Computed values

r2SCAN meta-GGA run on Cu3BiSe4 [I-42m] finished: conventional cell volume (16 atoms) = 373.1 Å³
DFT (PBEsol) run on ZnCdMg2Se2S2 [Amm2] finished: conventional cell volume (16 atoms) = 381.8 Å³
MACE-MPA-0 (machine-learned potential) run on IrCo2Al4 [Cmmm] finished: conventional cell volume (14 atoms) = 193.3 Å³
r2SCAN meta-GGA run on Sn4MoC5 [P3m1] finished: conventional cell volume = 154.5 Å³, number of atoms in the cell = 10, volume per atom = 15.45 Å³
r2SCAN+rVV10 run on KNa7C8O16 [P1] finished: conventional cell volume = 379.2 Å³, number of atoms in the cell = 32
rVV10 run on C5FeSe5 [C2/c] finished: conventional cell volume (Z = 4) = 1069 Å³
PET-OMat-S (machine-learned potential) run on Y2Al [Pnma] finished: conventional cell volume (12 atoms) = 319.1 Å³
MS0 run on AlIn3As2Sb2 [P3m1] finished: conventional cell volume = 241.3 Å³, number of atoms in the cell = 8
r2SCAN+U run on VTi4O8 [P1] finished: conventional cell volume = 149.4 Å³, number of formula units Z = 1, volume per atom = 11.49 Å³
r2SCAN meta-GGA run on CuGePS [R3m] finished: conventional cell volume (hexagonal axes) = 224.6 Å³, number of formula units Z = 3, volume per atom = 18.72 Å³
HSE06 hybrid DFT run on GaFe3C2 [P63/mmc] (remark: doubtful) finished: conventional cell volume (Z = 2) = 121.1 Å³
DFT (PBEsol) run on PdNiIn3 [P3m1] finished: conventional cell volume (5 atoms) = 92.60 Å³
SevenNet-0 (machine-learned potential) run on RuNaF6 [P312] finished: conventional cell volume (8 atoms) = 124.9 Å³
PET-MAD-S 1.6 (machine-learned potential) run on LaKTe2 [R-3m] finished: conventional cell volume (hexagonal axes) = 468.5 Å³, number of formula units Z = 3, volume per atom = 39.04 Å³
PET-OMat-S (machine-learned potential) run on Al2CuRh [P4/mmm] finished: conventional cell volume (4 atoms) = 53.79 Å³
SevenNet-0 (machine-learned potential) run on Ni9ScY2 [R-3m] finished: conventional cell volume (hexagonal axes) = 506.3 Å³, number of formula units Z = 3
HSE06 hybrid DFT run on Sn4CdMgSr2O12 [R3] finished: conventional cell volume (hexagonal axes, 60 atoms) = 796.2 Å³
PET-OMat-S (machine-learned potential) run on InAl3NSb3 [R3m] finished: conventional cell volume (hexagonal axes) = 604.0 Å³, number of formula units Z = 3
DFT (PBEsol) run on Ti2WCo3Al3 [Amm2] finished: conventional cell volume (18 atoms) = 243.2 Å³, volume per atom = 13.51 Å³
r2SCAN+rVV10 run on NbNi4 [R-3m] finished: conventional cell volume (hexagonal axes, Z = 3) = 181.0 Å³
r2SCAN meta-GGA run on B20 cobalt monosilicide finished: conventional cell volume = 84.24 Å³, number of formula units Z = 4
MEAM (force field) run on CSi4 [C2/m] finished: conventional cell volume (20 atoms) = 318.0 Å³
r2SCAN meta-GGA run on NiCo2 [Pnma] finished: conventional cell volume = 127.7 Å³, number of atoms in the cell = 12, volume per atom = 10.64 Å³
DFT-LDA run on GaZnAsS [R3m] finished: conventional cell volume (hexagonal axes, 12 atoms) = 246.4 Å³
r2SCAN+U run on PdCoLi4O6 [C2] finished: conventional cell volume = 203.8 Å³, number of atoms in the cell = 24, volume per atom = 8.490 Å³
r2SCAN0 run on tin(IV) oxide (SnO2) [C2/m] finished: conventional cell volume (Z = 10) = 365.1 Å³
DFT (PBEsol) run on Mg5CaN4 [C2] finished: conventional cell volume (Z = 2) = 257.9 Å³
PET-OMat-S (machine-learned potential) run on CuAu2Mg3 [Cmmm] finished: conventional cell volume = 207.1 Å³, number of atoms in the cell = 12
DFT (PBEsol) run on Ba [Fm-3m] finished: conventional cell volume = 235.5 Å³, number of atoms in the cell = 4
r2SCAN meta-GGA run on Rb2Al2O7B2 [P312] finished: conventional cell volume (Z = 4) = 767.5 Å³
DFT-LDA run on Al3Zn5La2 [P-4m2] finished: conventional cell volume = 188.3 Å³, number of atoms in the cell = 10, volume per atom = 18.83 Å³
DFT (PBEsol) run on Bi2BaO6 [P-31m] finished: conventional cell volume (9 atoms) = 155.8 Å³, volume per atom = 17.31 Å³